DFT results

r²SCAN run on aluminum zirconium nitride AlZr3N2 (P63/mmc, no. 194), (10-10) slab (remark: on (10−10), next to Zr) finished: dissociation barrier of adsorbed H2 (r2SCAN) = 0.06 eV, H2 dissociation TS energy (r2SCAN) = -0.22 eV